[PET-OMat-S (machine-learned potential)] Sn2NiAu (R3): cell volume V (hexagonal axes) = 734.1 Å³, number of atoms in the cell = 36
[MACE-MPA-0 (machine-learned potential)] SnMg2SiO6 (R3): unit-cell volume (hexagonal axes) = 310.5 Å³, number of atoms in the cell = 30, volume per atom = 10.35 Å³
[r2SCAN+rVV10] V (Im-3m): cell volume V = 26.41 Å³, number of atoms in the cell = 2
[DFT-r2SCAN] KI2 (C2/m): cell volume = 603.9 Å³, number of formula units Z = 4, volume per atom = 50.33 Å³